Simulation summary

[rVV10] Ca2CdI6 (space group P-31m), nanosheet, 4 layers: surface ionization energy = 6.54 eV
[r2SCAN] SrCu5Ga2 (space group Immm): EFG tensor eigenvalue Vzz for Sr = -4.26 ×10²¹ V/m², (Vxx − Vyy)/Vzz at the Sr site = 0.07, Sr quadrupolar coupling magnitude = 31.5 MHz, highest NQR transition frequency for Sr = 5.24 MHz, EFG tensor eigenvalue Vzz for Ga = -6.23 ×10²¹ V/m², (Vxx − Vyy)/Vzz at the Ga site = 0.43
[r2SCAN] Nb2CoB2 (space group Immm): volume scaling exponent of the magnetic moment = 6.73, bulk modulus = 257 GPa
[r2SCAN] TiV3N4 (space group Pm-3m): modulus of rigidity (G) = 160 GPa, modulus of elasticity = 403 GPa, Poisson's coefficient ν = 0.26, density = 5.84 g/cc, bulk modulus = 281 GPa, universal anisotropy index A^U = 0.06
[PBEsol] WFePt2 (space group I4/mmm): net spin moment = 0.50 μB/atom
[r2SCAN+rVV10 with HSE06 band edges] LaAs2 (space group P21/c), Se_As defect, site 4e at 0.46 0.15 0.67: number of unpaired electrons (q = +1) = 0.00, number of unpaired electrons (q = 0) = 1, number of unpaired electrons (q = -1) = 0.00
[r2SCAN] LaMg4Cu (space group P-62m): plasma frequency ωp = 3.4 eV, ⟨v_F²⟩^(1/2) = 0.41 ×10⁶ m/s, sum of the spin-up and spin-down DOS at the Fermi energy = 0.62 per eV per atom, electron–phonon mass-enhancement parameter λ = 0.35, electron–phonon transport coupling constant λtr = 0.37, phonon energy at which the cumulative transport electron-phonon coupling reaches half its total = 12 meV
[r2SCAN] UMnAsN (space group P4/nmm): avg. Bader vol. (U) = 18.6 Å3, avg. Bader vol. (Mn) = 13.1 Å3, avg. Bader vol. (As) = 25.1 Å3, avg. Bader vol. (N) = 11.9 Å3
[PBEsol] RbNaLiP (space group R3m): frequency of the lowest Γ-point optical mode (negative values denote imaginary frequencies) = 72.16 cm⁻¹
[evGW0] Ba2ZnSe3 (space group Pnma): computed band gap = 3.36 eV
[HSE06] AlVSiO5 (space group Pnma): computed direct band gap = 3.36 eV, density = 3.46 g/cc, energy above the lowest-energy combination of other phases = 17 meV/atom
[HSE06] K2LiScCl6 (space group P21/c): computed direct band gap = 5.54 eV, computed E_gap with SO coupling = 5.53 eV
[DD-RSH-CAM] Mg2SiO4 (space group P-3m1), P on Si's site: (+/-) CTL above the VBM = 7.57 eV, (+/-) CTL below the CBM = 1.54 eV
[r2SCAN] Co4Pd3 (space group I4/mmm): largest atom-resolved magnetic moment = 2.09 μ_B, magnetisation μ0M = 1.14 T, magnitude of the spin polarisation P at the Fermi energy = 62 %, lowest energy among non-FM spin configurations, referenced to FM = 10 meV per magnetic atom
[r2SCAN] B2 YbRh (111), terminated by half a layer of Rh, with Yb beneath: outward relaxation of surface Rh atoms relative to the slab center = -0.50 Å
[r2SCAN+rVV10] C8H10N4O5 (space group P-1): ratio of bulk to shear moduli (K/G) = 2.86, longitudinal elastic wave velocity (vl) = 4.22 km/s, shear wave velocity = 2.06 km/s, Debye sound velocity vD = 2.31 km/s, θD = 331 K, κL,min = 1.1 W/(m K)
[r2SCAN] TiTaGe2Sb2 (space group P4mm): unscreened Drude plasma energy = 3.00 eV, unscreened plasma energy (minimum over polarisation directions) = 1.48 eV, lowest-energy plasmon = 18.47 eV, opaque-surface solar absorptance α_sol = 50 %, VLT (10 nm film) = 16 %, hyperbolic spectral bandwidth Δ(ħω) = 0.00 eV
[SCAN] BaAl4Se7 (space group Pc): heat of formation = -1.27 eV/atom
[r2SCAN+rVV10] Pr(NH2SO3)3·2H2O (space group P-1) (remark: 4f levels left out): electron affinity (EA) of a single layer = 1.28 eV, layer thickness d (between outermost atomic centres) = 7.66 Å, bulk layer spacing d = 7.89 Å, shortest distance between atoms in adjacent layers = 1.83 Å
[Eliashberg theory (on r2SCAN's linear response, with PBEsol's spin-orbit correction)] W6Mo (space group R-3): r2SCAN electronic specific heat coefficient γ, including any spin-orbit correction = 7.43 mJ/(mol K²), anisotropic Eliashberg Tc with the r2SCAN functional (incl. SOC correction, if any) = 0.0 K, λ = 0.24, superconducting transition temperature from isotropic Eliashberg theory = 0.0 K, electron–phonon coupling constant times mean square phonon energy (r2SCAN, including any spin–orbit correction) = 111 meV², r2SCAN logarithmically averaged phonon energy ħω_log, with the spin-orbit coupling correction if any = 20.0 meV
[r2SCAN] ZrNbNiSi2 (space group C2/m): Drude plasma energy ħΩ_p = 3.09 eV, Fermi velocity vF (rms) = 3.38 ×10⁵ m/s, figure of merit ρ0λ = 18.5 ×10⁻¹⁶ Ω m², lowest free-carrier plasma energy = 2.99 eV, largest principal value of ωp = 3.22 eV, ρλ product along the best axis = 17.6 ×10⁻¹⁶ Ω m²
[SCAN] TaV2N3 (space group R32): computed band gap = 0.00 eV
[r2SCAN with HSE06 band edges] Ba8In8O19 (space group Cm), C on O's site, site 4b at 0.28 0.39 0.22: luminescence band width at 300 K for capture of an electron by the defect with charge +3 = 0.47 eV
[r2SCAN] HfNbNi2Si4 (space group P4mm): net spin moment = 0.16 μB/atom
[LDA] Ga3AlBN5 (space group R3m): conduction-band effective mass = 0.29 m0
[r2SCAN+U] CoRhF6 (space group P-1): elastic constant C45 = 1.0 GPa, elastic constant C46 = 2.2 GPa, elastic constant C56 = -22.5 GPa
[r2SCAN] W9PbAs2 (space group P4/mmm): net spin moment = 0.00 μB/atom
[r2SCAN] HgSnSbBi (space group R3m): density = 7.271 g/cc, mean nearest-neighbor separation = 2.864 Å, lattice parameter a = 4.729 Å, unit-cell edge length c = 23.00 Å, average distance from the Hg site to its 4 nearest neighbors = 2.841 Å
[r2SCAN+rVV10] C6H12Br2N4NiO2 (space group P21/c): convex hull distance ΔE_hull = 145 meV/atom, cohesive energy (E_coh) = 4.35 eV/atom, density = 2.20 g/cc
[r2SCAN] CdSeO3 (space group Pnma): per-axis rms displacement of Cd atoms from equilibrium at 298 K = 0.094 Å, per-axis rms displacement of Se atoms from equilibrium at 298 K = 0.084 Å, per-axis rms displacement of O atoms from equilibrium at 298 K = 0.103 Å
[HSE06 with spin–orbit coupling] Ag2TeF6 (space group P42/mnm), p-type carriers: Seebeck coefficient at 600 K and a carrier concentration of 1e+18 cm⁻³ = 738 uV/K, Seebeck coefficient at 600 K and a carrier concentration of 1e+19 cm⁻³ = 540 uV/K, Seebeck coefficient at 600 K and a carrier concentration of 1e+20 cm⁻³ = 341 uV/K, Seebeck coefficient at 600 K and a carrier concentration of 1e+21 cm⁻³ = 141 uV/K
[PBEsol] ordered Mg0.5Cd0.5S (space group P3m1), +1% biaxial strain in the (10-10) plane: computed band gap = 1.79 eV